At the HSE06 + SOC level, half-Heusler LiAlGe shows a σ/τ at zero doping and T = 300 K of 0.0025 ×10¹⁸ per Ω m s, a σ/τ at zero doping and T = 600 K of 0.23 ×10¹⁸ per Ω m s and a σ/τ at zero doping and T = 900 K of 1.3 ×10¹⁸ per Ω m s.
According to r²SCAN, ErMn2B6 [Immm, no. 71] (remark: 4f moments left out) has a magnetic moment of 0.00 Bohr magnetons per atom.
At the r2SCAN shifted to the HSE06 gap level, SrIrVO6 [C2, no. 5] shows a refractive index n for 589 nm light polarised nearly normal to the b–c plane of 2.27, a refractive index (589 nm, 10° from c) of 2.87 and a refractive index n_b at 589 nm of 3.02.
According to r²SCAN, La12Ni6Ag [Im-3, no. 204] has a bulk modulus K of 38 GPa.
At the r2SCAN+SOC level, LaYSc2Au4Al4 [C2/m, no. 12] shows a calculated band gap E_g of 0.00 eV.
According to r2SCAN+rVV10, CsRb2CdBr5 [I4/mcm, no. 140] has a hole effective mass in the ab plane of 6.4 m_e and a c-axis hole effective mass of 3.0 m_e.
According to PBEsol+DMFT, Cu2SiSe4 [I-42m, no. 121] has a maximum PM-phase persistent d-shell moment of 0.023 μ_B and a largest instantaneous d-shell magnetic moment of 0.435 μ_B.
According to r²SCAN, Ba2VO3H [Immm, no. 71] (remark: doubtful) has a hole effective mass (harmonic mean over directions) of 5.546 m_e.
At the r2SCAN+rVV10 level, the C3H6MnN4O4(010) surface [Pca2_1, no. 29] (top layer N, then N and N, from the bulk band edges) shows a surface ionization potential (IP) of 6.28 eV.
At the r2SCAN+rVV10 shifted to the HSE06 gap level, RbSrBiCl6 [P-31c, no. 163] shows a photon energy at which the direct absorption coefficient reaches 1 μm⁻¹ of 5.36 eV, a calculated energy difference ΔE (absorption onset minus band gap) of 0.06 eV, a photon energy at which the direct absorption coefficient reaches 10 μm⁻¹ of 5.36 eV, a direct-transition absorption coefficient α(589 nm) of 0.00 per μm and a maximum theoretical PV efficiency for a 0.5-micrometer-thick absorber (direct absorption only) of 0.0 %.
According to r²SCAN, YAcNpO6 [P-31c] has a nearest-neighbour Np–O distance of 2.07 Å, a nearest-neighbour Y–O distance of 2.26 Å and a nearest-neighbour Ac–O distance of 2.56 Å.
At the a learned potential level, amorphous Ge9As8Se83 shows a mass density (ρ) of 4.082 g/cc, a total atomic number density of 31.483 atoms/nm³ and a MCN of 2.262.